DFT results

We ran vdW-DF2 on SnZnSe2 [R3m] (at 4 GPa) and found that its lowest optical phonon at the zone centre (negative if imaginary) is 31.51 cm⁻¹.

We ran r2SCAN on Ba3ScIn4 [P4/mmm] and found that its field gradient Vzz (Sc) is 2.30 ×10²¹ V/m², its field gradient's asymmetry (Sc) is 0.00, its quadrupole coupling size (Sc) is 12.2 MHz and its highest NQR line (Sc) is 2.62 MHz.

We ran r2SCAN on Y2PdPb [P2_1/m] and found that its density is 7.902 g/cm³, its mean distance to the nearest neighbour is 2.961 Å, its lattice constant a is 6.142 Å, its lattice constant b is 4.433 Å, its lattice constant c is 8.109 Å and its β of the conventional cell is 110.7 °.

We ran r²SCAN+rVV10 on a Ca2Si (011) (Pnma)/Na2Te (110) (Fm-3m) junction and found that its work of separation is 0.854 J/m², its shortest distance across is 2.89 Å and its interface dipole is -0.0849 eV.

We ran r²SCAN+U on Ba4ScU3O12 [C2/m] and found that its energy above hull is 26 meV/atom and its density is 7.58 g/cm³.

We ran r2SCAN on the (013) Pd2Al surface [Pnma] and found that its work function is 4.76 eV.

We ran r2SCAN on KMgAs [P4/nmm] and found that its density is 2.86 g/cm³, its energy above competing phases is -123 meV/atom and its cohesive energy is 2.66 eV/atom.

We ran r2SCAN on the (112) ZrTi2Ga4 surface [I4/mmm] and found that its work function is 4.09 eV.